compound	symmetry	functional	remark	result
orthorhombic FeN2	Pnnm	DFT (PBEsol)	-	magnetic moment per formula unit 0.07 μB
hexagonal Hg3Lu	P6_3/mmc	r2SCAN+rVV10	-	magnetic moment 0.00 μB/formula unit
orthorhombic NbO8Ta2	Cmm2	r2SCAN meta-GGA	the magnetic order is undecided	net magnetic moment 1.00 μB/formula unit
cubic CInMn3	Pm-3m	r2SCAN meta-GGA	the magnetic order is undecided	net magnetic moment 0.00 μB per formula unit
cubic Cu4SnZn	F-43m	r2SCAN meta-GGA	-	net magnetic moment per formula unit 0.00 μB
monoclinic FeHfMnN3	Pm	r2SCAN meta-GGA	-	net magnetic moment 0.00 μB per formula unit
monoclinic AlSe2Te2V	Pm	PBE+D3(BJ)	another spin order may be lower	magnetic moment 1.05 μB/formula unit
Ni3ZrO5	Pmma	r2SCAN+U	-	magnetic moment 0.00 μB/formula unit
tetragonal AmCu2NbO8Ra2	P4/mmm	r2SCAN meta-GGA	-	net magnetic moment 0.00 μB per formula unit
cubic AlOZr3	Pm-3m	r2SCAN meta-GGA	the magnetic order is undecided	net moment 0.77 μB/formula unit
orthorhombic B4Mn2Ta	Immm	r2SCAN meta-GGA	-	net magnetic moment 4.64 μB/formula unit
tetragonal CdS2Zn	P-4m2	HSE06 hybrid DFT	-	total magnetic moment 0.00 μB/formula unit
NiAs-type CrTe	P6_3/mmc	MS2	not the ground state	total spin moment per formula unit 0.00 μB
monoclinic Cd2ClP3	C2/c	r2SCANh	-	net moment 0.00 μB per formula unit
tetragonal Fe2NiPdPt2	P4mm	DFT-LDA	another spin order may be lower	total spin moment 6.83 μB per formula unit
tetragonal F4Tl2V	I4/mmm	rMS-RPBEl	other calculations of this phase find no net moment	net moment 2.99 μB per formula unit
monoclinic As2Ba5O2	C2/m	r2SCAN+rVV10	-	magnetic moment 0.00 μB/formula unit
CaMg2Hg6	P-3m1	DFT (PBEsol)	-	total magnetic moment per formula unit 0.00 μB
monoclinic N5Sc3W	P2_1/m	r2SCAN meta-GGA	-	total magnetic moment 0.00 μB/formula unit
Sc2B	R-3m	DFT (PBEsol)	-	net magnetic moment 0.00 μB per formula unit
monoclinic AgAlCuIn2LiMg4S10	P2_1	r2SCAN meta-GGA	-	magnetic moment per formula unit 0.00 μB
Bi2RuO5	P1	r2SCAN+rVV10	-	net magnetic moment 0.01 μB/formula unit
cubic AuIr5S8	F-43m	r2SCAN meta-GGA	-	total magnetic moment 2.00 μB/formula unit
monoclinic Cd2ClI5Mn	Cm	HSE06 hybrid DFT	another spin order may be lower	magnetic moment 5.00 μB/formula unit
orthorhombic O4SrU	-	DFT (PBEsol)	-	total spin moment 0.00 μB per formula unit
monoclinic Co4GeNb5	C2/m	r2SCAN meta-GGA	the magnetic order is undecided	net moment per formula unit 2.89 μB
D022 VPd3	I4/mmm	WC	other calculations of this phase find no net moment	total spin moment per formula unit 0.50 μB
cubic FeGaIrNi	F-43m	HSE12s	-	net magnetic moment 5.99 μB per formula unit
trigonal Bi3NaTe2	P-3m1	r2SCAN meta-GGA	-	magnetic moment 0.00 μB/formula unit
tetragonal B2CoTi2	P4/mbm	r2SCAN meta-GGA	-	total magnetic moment per formula unit 1.16 μB
hexagonal CsPt2	P6/mmm	DFT (PBE)	-	total magnetic moment 0.80 μB/formula unit
TiPoO4	Cmc21	r2SCANh	-	total spin moment 0.00 μB/formula unit